DFT results

Calculations on NaGaTe2 [I4/mcm] (at 300 K) with r2SCAN+rVV10 yield a median heat-carrier speed in the least thermally conductive direction of 1.2 km/s and a median phonon scattering time for heat-carrying modes in the direction of poorest heat conduction of 4.7 ps.
Calculations on SnO [Pmn21] (at T = 300 K) with r2SCAN+rVV10 yield a median heat-carrier speed in the least thermally conductive direction of 1.1 km/s and a median phonon scattering time for heat-carrying modes in the direction of poorest heat conduction of 81 ps.
With r2SCAN+rVV10, we obtain for dehydroxylated pyrophyllite (Al2Si4O11) [P-1] (at 300 K) a median group velocity of heat-carrying phonons of 3.9 km/s.
Calculations on Ba2CaGa2P4 [C2/m] (at T = 600 K) with r2SCAN+rVV10 yield a κ-weighted median phonon group velocity for transport along the most conductive direction of 1.6 km/s and a median relaxation time τ of the heat carriers in the direction of maximum thermal conductivity of 4.0 ps.
With r2SCAN+rVV10, we obtain for VO(PO4) [P4/n] (at T = 300 K) a κ-weighted median phonon group velocity for transport along the most conductive direction of 3.0 km/s and a median relaxation time τ of the heat carriers in the direction of maximum thermal conductivity of 9.0 ps.
With r2SCAN, we obtain for CaGeIrO6 [P-31c] (at T = 300 K) a median heat-carrier speed in the least thermally conductive direction of 1.8 km/s and a median phonon scattering time for heat-carrying modes in the direction of poorest heat conduction of 17 ps.
Calculations on BaYTe2F [P4/mmm] (at T = 300 K) with r2SCAN+rVV10 yield a median heat-carrier speed in the least thermally conductive direction of 2.1 km/s and a median phonon scattering time for heat-carrying modes in the direction of poorest heat conduction of 2.3 ps.
With r2SCAN, we obtain for LaTa7O19 [P-6c2] (at T = 300 K) a median heat-carrier speed in the least thermally conductive direction of 1.4 km/s.